When LaCu2Si2 (I4/mmm) is measured, the Sommerfeld coefficient is 4 mJ/(mol K²) (ThCr2Si2 type, approximate). Calculations on tetragonal LaCu₂Si₂ in I4/mmm with r2SCAN yield an electron-phonon coupling parameter λep of 0.29, a relative contribution of the three lowest phonon branches to λ of 35 %, a superconducting Tc of 0.00 K, a Tc^aniso of 0.00 K, a γ (with electron-phonon mass enhancement) of 4.3 mJ/(K² mol of formula units) and a total DOS at the Fermi level (both spins) of 0.28 per eV per atom.